DFT results

| crystal | symmetry | case | functional | atomic volume [Å³ per atom] |
|---|---|---|---|---|
| TiIrGe | P-6m2 | -1.5% uniaxial strain along [0001] | HSE06 | 14.6 |